| formula | space group | case | functional | result |
|---|---|---|---|---|
| I-4 ZnGa<sub>2</sub>Te<sub>4</sub>(100)/Fd-3m ZnAl<sub>2</sub>O<sub>4</sub>(100) stack | - | - | r2SCAN+rVV10 with HSE06 band edges | valence-band offset (film minus the substrate) 4.51 eV; conduction-band offset (film minus the substrate) 0.00531 eV |
| MoNiP<sub>2</sub> (molybdenum nickel phosphide) | P6<sub>3</sub>/mmc, no. 194 | negative charge carriers (e⁻) | HSE06+SOC | Seebeck coefficient at 900 K and a carrier concentration of 1e+20 cm⁻³ -3 μV/K; Seebeck coefficient at 900 K and a carrier concentration of 1e+21 cm⁻³ -9 μV/K |
| KCdSb | P4/nmm | Cd on K's site | HSE | E(+/0) - E<sub>VBM</sub> 0.35 eV; E<sub>CBM</sub> - E(+/0) 0.03 eV |
| Mg2NiZn3 | R-3m | - | r²SCAN | Re ε<sub>r</sub> at 633 nm wavelength -5.2; absorptive part ε<sub>2</sub> of the complex permittivity for 633 nm light 25 |